DFT-HSE06 predicts that orthorhombic TlLaO3 (Pnma) has a calculated E_g (direct) of 1.97 eV, a ρ_calc of 8.64 g cm⁻³ and a formation energy ΔE_cp relative to the most competing phases of 60 meV atom⁻¹.
DFT-HSE06 predicts that monoclinic UTiBr6 (C2/m) has a calculated E_g (direct) of 1.25 eV.
DFT-r2SCAN predicts that monoclinic CsTb(CO3)2 (C2/c) (remark: 4f levels left out) has a calculated E_g (direct) of 4.89 eV.
DFT-HSE06 gives rhombohedral CsK2Ag3Sb2 (R-3m) a calculated E_g (direct) of 1.58 eV, a calculated band gap with SOC of 1.44 eV and a calculated min. direct gap (incl. SOC) of 1.44 eV.
DFT-HSE06 gives orthorhombic KGd2AgS4 (Cmcm) a calculated E_g (direct) of 2.34 eV.
DFT-HSE06 predicts that orthorhombic CsKSe (Pnma) has a calculated E_g (direct) of 3.19 eV and a calculated band gap with SOC of 3.12 eV.
DFT-HSE06 predicts that monoclinic Yb2WO6 (P2/c) has a calculated E_g (direct) of 4.47 eV.